Simulation summary

[r²SCAN] Y4Cu3AgSn2 in Cm: Cu–neighbour distance averaged over the 9 closest atoms = 2.866 Å, Ag–neighbour distance averaged over the 9 closest atoms = 2.899 Å
[r²SCAN] Zr2InSb3 in P-4m2: orbital-resolved DOS at EF for Zr 4d (eV⁻¹ per Zr atom) = 0.54, orbital-resolved DOS at EF for In 5s (eV⁻¹ per In atom) = 0.044, orbital-resolved DOS at EF for In 5p (eV⁻¹ per In atom) = 0.26, orbital-resolved DOS at EF for Sb 5s (eV⁻¹ per Sb atom) = 0.013, orbital-resolved DOS at EF for Sb 5p (eV⁻¹ per Sb atom) = 0.20
[r2SCAN+rVV10] Mn2PtS6 in C2/m, at a temperature of 600 K: 50% thermal conductivity accumulation frequency at 100 nm grain size = 87 cm^-1, 90% thermal conductivity accumulation frequency at 100 nm grain size = 153 cm^-1
[r²SCAN] BiAsO4 in I41/a: D_calc = 7.60 g/cm3, formation energy ΔEcp relative to the most competing phases = -136 meV/atom, crystal binding energy relative to isolated atoms = 4.18 eV per atom; vs experiment: density 7.64 g/cm³ (tetrarooseveltite, scheelite type, from X-ray cell)
[r2SCAN+rVV10] glassy Ge44Se30Si26 (remark: a learned potential made the glass): average Born effective charge of Ge = 0.77 e, average Born effective charge of Se = -1.94 e, average Born effective charge of Si = 0.99 e
[rVV10] In2SbTe4 in R-3m: D_calc = 6.14 g/cm3, formation energy ΔEcp relative to the most competing phases = 34 meV/atom, N(EF) = 0.32 per eV per atom
[r²SCAN] Er2CuGe6 in Amm2: n(Ge 4p) per atom summed over filled states = 2.7, Ge 4p-band center vs. EF (occupied states) = -3.66 eV
[r2SCAN with HSE06 band edges] zinc-blende ZnSe in F-43m, Mo on Zn's site, in the growth that favours it most: formation energy at the VBM for charge state +3 = 0.83 eV, formation energy at the VBM for charge state +2 = 0.35 eV, formation energy at the VBM for charge state +1 = 1.26 eV, formation energy at the VBM for charge state 0 = 3.19 eV, formation energy at the VBM for charge state -1 = 5.99 eV